Q: What does r2SCAN meta-GGA give for L12 LaSn3 (Pm-3m)?
A: The total magnetic moment is 0.00 μB per formula unit.

Task: estimate the AM05 result for Mn2AlZn (P4/mmm) (remark: other calculations of this phase find no net moment).
Answer: total magnetic moment 5.09 μB per formula unit

Task: estimate the r2SCAN meta-GGA result for LuPt<sub>2</sub>B (P6<sub>2</sub>22, hexagonal).
Answer: total magnetic moment 0.00 μB per formula unit

Q: What does r2SCAN+rVV10 give for LiCdBO3 (P-1)?
A: The total magnetic moment is 0.00 μB per formula unit.

Q: What does r2SCAN+rVV10 give for KBaPb<sub>6</sub> (P-6m2, hexagonal)?
A: The total magnetic moment is 0.00 μB per formula unit.

Task: estimate the rVV10 result for Ge<sub>2</sub>VBiS<sub>5</sub> (P3m1, trigonal) (remark: another spin order may be lower).
Answer: total magnetic moment 2.00 μB per formula unit

Q: What does r2SCAN meta-GGA give for LiTiReAs (F-43m)?
A: The total magnetic moment is 0.6 μB per formula unit.

Q: What does r2SCAN+U+rVV10 give for K<sub>3</sub>Ag<sub>2</sub>MnBr<sub>9</sub> (P-3m1, trigonal)?
A: The total magnetic moment is 0.00 μB per formula unit.

Q: What does DFT-LDA give for Zr2GeAsSeS (P-4m2)?
A: The total magnetic moment is 0.00 μB per formula unit.

Task: estimate the r2SCAN meta-GGA result for TiTaZn2 (P4mm).
Answer: total magnetic moment 0.8 μB per formula unit

Task: estimate the r2SCAN meta-GGA result for LuCu3BeS4 (Pc).
Answer: total magnetic moment 0.00 μB per formula unit

Q: What does r2SCAN meta-GGA give for AgMn2FeTe4 (P2221)?
A: The total magnetic moment is 0.00 μB per formula unit.

Task: estimate the DFT (PBEsol) result for KLiMoCl6 (F-43m) (remark: another spin order may be lower).
Answer: total magnetic moment 2.00 μB per formula unit

Task: estimate the r2SCAN meta-GGA result for KLi<sub>2</sub>F<sub>3</sub> (Immm, orthorhombic).
Answer: total magnetic moment 0.00 μB per formula unit

Q: What does PBEsol+SOC give for Fe<sub>4</sub>CoAl<sub>5</sub> (P4/mmm, tetragonal) (remark: other calculations of this phase find no net moment)?
A: The total magnetic moment is 2.57 μB per formula unit.

Task: estimate the r2SCAN+rVV10 result for RbAlGe2O6 (C2/m).
Answer: total magnetic moment 0.00 μB per formula unit

Q: What does HSE06 hybrid DFT give for PbBiO<sub>2</sub>I (P4/mmm, tetragonal)?
A: The total magnetic moment is 0.00 μB per formula unit.

Task: estimate the rVV10 result for spinel ZnCr<sub>2</sub>S<sub>4</sub> (remark: in its own antiferromagnetic order).
Answer: total magnetic moment 0.00 μB per formula unit

Q: What does r2SCAN+D4 give for GeTe (P-43m, cubic)?
A: The total magnetic moment is 0.00 μB per formula unit.

Task: estimate the r2SCAN+D4 result for Sc<sub>5</sub>Ga<sub>3</sub> (P6<sub>3</sub>/mcm, hexagonal).
Answer: total magnetic moment 0.00 μB per formula unit

Task: estimate the vdW-DF-cx result for AlGeSe (R-3m, rhombohedral).
Answer: total magnetic moment 0.00 μB per formula unit

Task: estimate the r2SCAN meta-GGA result for Ba<sub>24</sub>TiMo<sub>7</sub>O<sub>48</sub> (P1, triclinic) (remark: the magnetic order is undecided).
Answer: total magnetic moment 2.00 μB per formula unit

Task: estimate the MS-B86bl result for NbFe3 (Pm-3m) (remark: another spin order may be lower).
Answer: total magnetic moment 2.78 μB per formula unit

Task: estimate the PBE+rVV10L result for TaRuCoNi (F-43m, cubic) (remark: another spin order may be lower).
Answer: total magnetic moment 1.90 μB per formula unit

Q: What does r2SCAN meta-GGA give for Pt<sub>4</sub>Al<sub>4</sub>Si<sub>3</sub> (P-43m, cubic)?
A: The total magnetic moment is 0.00 μB per formula unit.

Task: estimate the DFT-LDA result for WTiNbVO<sub>8</sub> (Pm, monoclinic) (remark: another spin order may be lower).
Answer: total magnetic moment 1.79 μB per formula unit

Q: What does r2SCAN meta-GGA give for Ba<sub>2</sub>SrAg<sub>3</sub>O<sub>6</sub> (P4/mmm, tetragonal)?
A: The total magnetic moment is 0.00 μB per formula unit.

Q: What does r2SCAN meta-GGA give for Y<sub>2</sub>Mo<sub>4</sub>O<sub>15</sub> (P2<sub>1</sub>/c, monoclinic)?
A: The total magnetic moment is 0.00 μB per formula unit.

Q: What does r2SCAN+rVV10 give for Y3Ni4Zn2 (Amm2)?
A: The total magnetic moment is 0.00 μB per formula unit.

Task: estimate the DFT (PBEsol) result for Ta<sub>2</sub>VRu<sub>3</sub>Si<sub>3</sub> (Amm2, orthorhombic).
Answer: total magnetic moment 0.33 μB per formula unit

Q: What does DFT (PBE) give for K<sub>2</sub>MgCrF<sub>6</sub> (I4/mmm, tetragonal)?
A: The total magnetic moment is 4.0 μB per formula unit.

Q: What does optB86b-vdW give for AcMgSb<sub>2</sub> (Pbcm, orthorhombic)?
A: The total magnetic moment is 0.00 μB per formula unit.